Calculated properties

[hybrid DFT (HSE06)] CuBO2 (space group I-42d, tetragonal): high-frequency dielectric constant = 3.87, optical refractive index = 1.97, double refraction = 0.011, reflectance R (hν < Eg) = 0.106, αe = 3.74 Å³ per formula unit
[hybrid DFT (HSE06)] kieserite (MgSO4·H2O): high-frequency dielectric constant = 2.34, optical refractive index = 1.53, double refraction = 0.072, reflectance R (hν < Eg) = 0.044, αe = 6.56 Å³ per formula unit; vs expt.: refractive index = 1.523 (monoclinic, single value listed), size of the birefringence = 0.064 (kieserite, at 589 nm, gamma minus alpha)
[r²SCAN and r²SCAN+rVV10] La3AlTe6 (space group Cmc21): high-frequency dielectric constant = 7.95, lattice contribution to the static dielectric constant = 5.65, optical refractive index = 2.82, double refraction = 0.076, reflectance R (hν < Eg) = 0.227, αe = 59.7 Å³ per formula unit
[DFT (r2SCAN)] barium strontium fluoride (BaSrF4) (space group I4_1/amd, tetragonal): high-frequency dielectric constant = 2.22, lattice contribution to the static dielectric constant = 5.07, optical refractive index = 1.49, double refraction = 0.002, reflectance R (hν < Eg) = 0.039, αe = 7.45 Å³ per formula unit
[r²SCAN and r²SCAN+rVV10] cesium telluride (Cs2Te5) (space group Cmcm, orthorhombic): high-frequency dielectric constant = 9.85, lattice contribution to the static dielectric constant = 8.03, optical refractive index = 3.14, double refraction = 0.673, reflectance R (hν < Eg) = 0.267, αe = 52.1 Å³ per formula unit
[DFT (r2SCAN)] HfPtSn intermetallic (space group F-43m, cubic): high-frequency dielectric constant = 14.7, lattice contribution to the static dielectric constant = 3.99, optical refractive index = 3.83, double refraction = 0.000, reflectance R (hν < Eg) = 0.344, αe = 12.5 Å³ per formula unit
[hybrid DFT (HSE06)] Ba7Ti2Ta4O21 (space group R-3m): high-frequency dielectric constant = 4.32, optical refractive index = 2.08, double refraction = 0.117, reflectance R (hν < Eg) = 0.123, αe = 59.8 Å³ per formula unit
[DFT (r2SCAN)] bismuth indium oxide (Bi3InO6) (space group R-3, rhombohedral): high-frequency dielectric constant = 5.31, lattice contribution to the static dielectric constant = 18.7, optical refractive index = 2.30, double refraction = 0.110, reflectance R (hν < Eg) = 0.156, αe = 23.3 Å³ per formula unit
[hybrid DFT (HSE06)] C5H9LuN2O8 (space group C2221): high-frequency dielectric constant = 2.45, optical refractive index = 1.57, double refraction = 0.066, reflectance R (hν < Eg) = 0.049, αe = 19.2 Å³ per formula unit
[hybrid DFT (HSE06)] orthorhombic perovskite calcium zirconium sulfide: high-frequency dielectric constant = 7.48, optical refractive index = 2.74, double refraction = 0.097, reflectance R (hν < Eg) = 0.216, αe = 18.2 Å³ per formula unit
[hybrid DFT (HSE06)] lithium fluoride: high-frequency dielectric constant = 1.97, optical refractive index = 1.40, double refraction = 0.000, reflectance R (hν < Eg) = 0.028, αe = 0.92 Å³ per formula unit; vs expt.: electronic permittivity = 1.9 (from n squared), refractive index = 1.392 (single crystal, visible)
[hybrid DFT (HSE06)] Lu2Te4O11 (space group C2/c, monoclinic): high-frequency dielectric constant = 4.16, lowest zone-center optical phonon frequency = 35 1/cm, highest Γ-point phonon frequency including LO–TO splitting = 834 1/cm
[hybrid DFT (HSE06)] SrYO(BO3) (space group Pnma, orthorhombic): high-frequency dielectric constant = 3.01, optical refractive index = 1.74, double refraction = 0.045, reflectance R (hν < Eg) = 0.072, αe = 9.18 Å³ per formula unit
[DFT (r2SCAN)] bismuth copper scandium sulfide (Bi2CuScS5) (space group Cmc2_1, orthorhombic): high-frequency dielectric constant = 9.38, lattice contribution to the static dielectric constant = 14.0, optical refractive index = 3.06, double refraction = 0.256, reflectance R (hν < Eg) = 0.258, αe = 36.3 Å³ per formula unit
[DFT (r2SCAN)] stibioclaudetite (SbAsO3): high-frequency dielectric constant = 4.30
[r²SCAN+U and HSE06] barium chromium oxide (BaCr2O4) (space group Pmmn, orthorhombic): high-frequency dielectric constant = 4.06, lattice contribution to the static dielectric constant = 7.16, optical refractive index = 2.01, double refraction = 0.111, reflectance R (hν < Eg) = 0.113, αe = 11.4 Å³ per formula unit